First-principles data

Formula, Space group, Functional, Result
Cr5NiRh6, Immm, DFT-r2SCAN, mean Cr Bader volume 10.2 Å^3; mean Ni Bader volume 11.1 Å^3; mean Rh Bader volume 16.2 Å^3
Mg8Cu2Zn, Immm, DFT-r2SCAN, mean Mg Bader volume 8.1 Å^3; mean Cu Bader volume 48.0 Å^3; mean Zn Bader volume 46.8 Å^3
Sc6Rh5, Immm, DFT-r2SCAN, mean Sc Bader volume 11.1 Å^3; mean Rh Bader volume 25.9 Å^3
Sc4ZrRh, C2/m, DFT-r2SCAN, mean Sc Bader volume 15.0 Å^3; mean Zr Bader volume 37.9 Å^3; mean Rh Bader volume 32.3 Å^3
CuGaBrCl3, P1, r2SCAN+rVV10, mean Cu Bader volume 14.9 Å^3; mean Ga Bader volume 11.4 Å^3; mean Br Bader volume 33.7 Å^3; mean Cl Bader volume 29.3 Å^3
Rb2ScSi4O10F, P2_1/m, DFT-r2SCAN, mean Rb Bader volume 25.4 Å^3; mean Sc Bader volume 8.4 Å^3; mean Si Bader volume 2.8 Å^3; mean O Bader volume 17.5 Å^3; mean F Bader volume 15.8 Å^3
Ba2Ir5B4, Fmmm, DFT-r2SCAN, mean Ba Bader volume 21.1 Å^3; mean Ir Bader volume 18.4 Å^3; mean B Bader volume 8.2 Å^3
OsO2F3, P21/c, r2SCAN+rVV10, mean Os Bader volume 9.8 Å^3; mean O Bader volume 14.1 Å^3; mean F Bader volume 13.2 Å^3